First-principles data

With r²SCAN+U, we obtain for CoNb2(P2O7)3 (P21/c) a shear modulus G of 44.8 GPa, a Young's modulus E of 96.5 GPa, a lateral contraction ratio ν of 0.08, a density of 3.19 g/cm³, a bulk modulus of elasticity of 33.7 GPa and an A^U of 0.85.

With r2SCAN, we obtain for Ti3Cu4Al2 (P-3m1) a shear modulus G of 64.6 GPa, a Young's modulus E of 168 GPa, a lateral contraction ratio ν of 0.30, a density of 5.99 g/cm³, a bulk modulus of elasticity of 140 GPa and an A^U of 1.6.

With PBEsol, we obtain for ZrTaCo2 (P21/m) a shear modulus G of 51 GPa and a Young's modulus E of 140 GPa.

With r2SCAN, we obtain for Zr6Zn23B (Fm-3m) a shear modulus G of 64.1 GPa, a Young's modulus E of 162 GPa, a lateral contraction ratio ν of 0.27, a density of 7.57 g/cm³, a bulk modulus of elasticity of 116 GPa and an A^U of 0.54.

With r2SCAN, we obtain for Cs4NiPdSbP3 (Amm2) a shear modulus G of 9 GPa and a Young's modulus E of 24 GPa.

With r2SCAN, we obtain for LiTl2As (R3m) a shear modulus G of 10 GPa and a Young's modulus E of 27 GPa.

Calculations on PbCdSiS4 (Ama2) with r²SCAN+rVV10 yield a shear modulus G of 22 GPa and a Young's modulus E of 56 GPa.

With r2SCAN, we obtain for ZrAu3 (Pmmn) a shear modulus G of 48 GPa and a Young's modulus E of 130 GPa.

Calculations on BaCuP (P-6m2) with r2SCAN yield a shear modulus G of 41.5 GPa, a Young's modulus E of 102 GPa, a lateral contraction ratio ν of 0.23, a density of 5.53 g/cm³, a bulk modulus of elasticity of 63.4 GPa and an A^U of 0.11.

Calculations on YAB (YAB) (R32) with r2SCAN yield a shear modulus G of 92 GPa and a Young's modulus E of 239 GPa.

Calculations on Cs2LiY(BH4)6 (Fm-3) with r2SCAN yield a shear modulus G of 10.7 GPa, a Young's modulus E of 27.2 GPa, a lateral contraction ratio ν of 0.27, a density of 2.19 g/cm³, a bulk modulus of elasticity of 19.9 GPa and an A^U of 0.70.

Calculations on Y3Rh2In3 (P-62m) with r2SCAN yield a shear modulus G of 35 GPa and a Young's modulus E of 91 GPa.